formula & space group & method & remark & result \\
\hline
CoNiCd2Sb8 & P-1 & WC & - & unit-cell volume (12 atoms) 282.9 Å³ \\
Sb2 Zr1 & I4/mcm, tetragonal & LAK & - & unit-cell volume 306.7 Å³; number of formula units Z 4 \\
Ge2 Ni1 Sr1 & Cmcm, orthorhombic & r²SCAN & - & volume of the conventional unit cell (Z = 4) 315.8 Å³ \\
Au1 La1 O2 & P6$_3$/mmc, hexagonal & SevenNet-0 (machine-learned potential) & - & unit-cell volume 157.8 Å³; number of atoms in the cell 8 \\
Hf1 Mo1 N3 Ti1 & Pm, monoclinic & MACE-MPA-0 (machine-learned potential) & - & volume of the conventional unit cell (12 atoms) 127.9 Å³ \\
Ge1 S2 & P$\bar{3}$c1, trigonal & r2SCAN+D4 & - & cell volume V (42 atoms) 877.0 Å³ \\
As1 I3 & R$\bar{3}$, rhombohedral & PBE0 & - & unit cell volume (hexagonal axes) 1161 Å³; number of formula units Z 6; volume per atom 48.38 Å³ \\
La1 Os1 Sc1 & P4/nmm, tetragonal & HSE06 & - & cell volume 139.7 Å³; number of atoms in the cell 6 \\
Al1 Au1 Se2 & I$\bar{4}$2d, tetragonal & r²SCAN & - & volume of the conventional unit cell 387.4 Å³; number of formula units Z 4 \\
Rb2PdSSe & Cm & r²SCAN & - & volume of the conventional unit cell (40 atoms) 1123 Å³ \\
Bi1 La1 O6 Ra2 & R$\bar{3}$, rhombohedral & r2SCANh & - & unit cell volume (hexagonal axes, Z = 3) 523.5 Å³ \\
Mg13InTe7Se7 & R3 & HSEsol & - & unit cell volume (hexagonal axes) 4976 Å³; number of formula units Z 6 \\
CaMgPtGaO6 & R3 & LDA & - & unit cell volume (hexagonal axes, Z = 3) 317.7 Å³; volume per atom 10.59 Å³ \\
P2 Pd3 Y1 & C2/m, monoclinic & r²SCAN & - & unit cell volume 591.1 Å³; number of atoms in the cell 36; volume per atom 16.42 Å³ \\
Ba2TlNbO6 & I4/m & PBEsol & - & unit cell volume (Z = 2) 295.6 Å³ \\
C4 Si3 Ta1 & P3m1, trigonal & PBE & - & unit cell volume (Z = 1) 91.93 Å³ \\
As3 Ba8 I4 P1 & R$\bar{3}$m, rhombohedral & r2SCAN+rVV10 & - & unit cell volume (hexagonal axes) 1964 Å³; number of formula units Z 3; volume per atom 40.92 Å³ \\
K1 Na1 P2 Zn2 & P$\bar{3}$m1, trigonal & SOGGA & - & cell volume V 128.1 Å³; number of formula units Z 1 \\
Si2 Sn1 & P3m1, trigonal & LAK & - & unit cell volume 153.2 Å³; number of formula units Z 2 \\
Cu1 La1 Te2 & P$\bar{4}$2$_1$m, tetragonal & r2SCAN+rVV10 & - & volume of the conventional unit cell (Z = 2) 255.4 Å³ \\
Sb10 Se3 & R$\bar{3}$m, rhombohedral & HSE06+D3 & - & cell volume (hexagonal axes) 1067 Å³; number of atoms in the cell 39 \\
GeSb2As2Te4 & P3m1 & vdW-DF3-opt2 & - & unit cell volume 254.8 Å³; number of formula units Z 1 \\
Ba3 N3 Y1 & C2/m, monoclinic & r²SCAN & - & unit cell volume (Z = 16) 3069 Å³; volume per atom 27.40 Å³ \\
Al1 P1 Se1 Zn1 & R3m, rhombohedral & r²SCAN & - & unit cell volume (hexagonal axes) 257.8 Å³; number of formula units Z 3; volume per atom 21.48 Å³ \\
Cs2 Hg1 S4 Sn1 & C2, monoclinic & r²SCAN & - & cell volume V 525.7 Å³; number of formula units Z 2; volume per atom 32.85 Å³ \\
YSc2AlN4 & P2/m & vdW-DF-cx & - & unit-cell volume (Z = 1) 92.25 Å³; volume per atom 11.53 Å³ \\
MnCr2O4 & Fd-3m & r2SCAN+U & - & volume of the conventional unit cell (Z = 8) 603.7 Å³ \\
Ce1 Mg1 Ni2 P2 & P$\bar{3}$m1, trigonal & SevenNet-l3i5 (machine-learned potential) & - & cell volume V (Z = 1) 93.09 Å³; volume per atom 15.51 Å³ \\
CrPb4 & Im-3m & MACE-MPA-0 (machine-learned potential) & not the ground state & volume of the unit cell (10 atoms) 303.4 Å³ \\
Cu2 Ge1 Se2 Te1 & Cmc2$_1$, orthorhombic & r2SCAN+rVV10 & - & unit cell volume (Z = 4) 547.9 Å³ \\
Ba8 Nb7 O28 W1 & P1, triclinic & r²SCAN & - & unit cell volume (44 atoms) 895.0 Å³ \\
Mo1 S2 Se6 W3 & P3m1, trigonal & PBE+D3(BJ) & - & unit cell volume 230.3 Å³; number of atoms in the cell 12 \\